## VIrGa (space group I4mm)
HSE results
cell volume V: 81.98 Å³
number of atoms in the cell: 6
volume per atom: 13.66 Å³

## Y2HfIn3 (space group P4/mmm)
r2SCAN+SOC results
conventional cell volume: 145.9 Å³
number of atoms in the cell: 6

## Li2SrHgF8 (space group P-1)
r²SCAN results
cell volume: 165.0 Å³
number of formula units Z: 1

## Sr5V2SbO10 (space group Cm)
PBE+U results
unit cell volume: 537.1 Å³
number of atoms in the cell: 36

## Nb5VIn2 (space group I4/mmm)
HSE results
conventional cell volume (16 atoms): 290.5 Å³

## LiNi5 (space group R32)
GGA-PBEsol results
volume of the unit cell (hexagonal axes, 18 atoms): 186.8 Å³

## K2Mn3(AsO4)3 (space group C2/c)
r2SCAN+U results
volume of the unit cell (80 atoms): 1039 Å³

## Na2CoO3 (space group Cmc21)
HSE results
unit cell volume (Z = 4): 341.3 Å³
volume per atom: 14.22 Å³

## EuYbAs (space group R3m)
r²SCAN results
cell volume (hexagonal axes, 9 atoms): 304.3 Å³
volume per atom: 33.81 Å³

## CaNi2P2 (space group I4/mmm)
r²SCAN results
cell volume: 141.0 Å³
number of formula units Z: 2

## InAlPAs (space group P3m1)
r²SCAN results
conventional cell volume: 96.82 Å³
number of formula units Z: 1

## MgLu2SiSe6 (space group R-3)
GGA-PBEsol results
conventional cell volume (hexagonal axes): 702.6 Å³
number of formula units Z: 3

## Pb3CGe2 (space group I-4m2)
vdW-DF-cx results
volume of the unit cell: 336.3 Å³
number of formula units Z: 2
volume per atom: 28.03 Å³

## zinc-blende HfC (space group F-43m)
PET-OMAD-S (machine-learned potential) results
unit cell volume (Z = 4): 125.0 Å³

## Y2IrAu (space group Fm-3m)
GGA-PBE results
unit-cell volume (16 atoms): 347.4 Å³

## Ag7Au2 (space group C2/m)
GGA-PBEsol results
volume of the conventional unit cell (18 atoms): 300.9 Å³

## LaNiPN (space group P4/nmm)
r²SCAN results
conventional cell volume (8 atoms): 117.4 Å³

## Sc2BiS (space group C2/m)
PET-MAD-S 1.6 (machine-learned potential) results
conventional cell volume: 173.6 Å³
number of formula units Z: 2

## beta-platinum(IV) oxide (space group Pnnm)
HSE results
unit cell volume (6 atoms): 63.36 Å³
volume per atom: 10.56 Å³

## Fr3Co2Br8 (space group R-3m)
r2SCAN+U+rVV10 results
cell volume (hexagonal axes): 1445 Å³
number of formula units Z: 3
volume per atom: 37.04 Å³

## chalcopyrite CuGaS2 (space group I-42d)
DFT-LDA results
unit cell volume (16 atoms): 283.5 Å³

## selenium (Se) (space group P3121)
PBE+D3(BJ) results
unit cell volume: 73.20 Å³
number of atoms in the cell: 3
volume per atom: 24.40 Å³

## Fe9Si (space group R-3m)
r²SCAN results
conventional cell volume (hexagonal axes): 345.3 Å³
number of atoms in the cell: 30

## Fe6InGe (space group P4/mmm)
MACE-MPA-0 (machine-learned potential) results
unit-cell volume: 104.6 Å³
number of atoms in the cell: 8

## boron nitride (BN) (space group P-6m2)
r2SCAN+rVV10 results
volume of the unit cell (4 atoms): 34.96 Å³

## Ta3W2Nb (space group Cmm2)
DFT-LDA results
conventional cell volume: 198.3 Å³
number of formula units Z: 2
volume per atom: 16.53 Å³

## LaIrZn (space group P-62m)
r²SCAN results
cell volume V: 187.6 Å³
number of atoms in the cell: 9

## HfZrCoSi2 (space group C2/m)
r²SCAN results
unit cell volume (20 atoms): 314.4 Å³

## tetragonal perovskite barium titanium oxide
r²SCAN results
volume of the unit cell (5 atoms): 64.75 Å³
volume per atom: 12.95 Å³

## HfZr2Ni4Ge2Si2 (space group Immm)
GAM results
conventional cell volume (22 atoms): 313.5 Å³
volume per atom: 14.25 Å³

## AgSbAsF12 (space group P1)
rVV10 results
volume of the conventional unit cell: 209.8 Å³
number of formula units Z: 1

## Ti2SiGe (space group P2/m)
GGA-PBEsol results
unit-cell volume (4 atoms): 59.27 Å³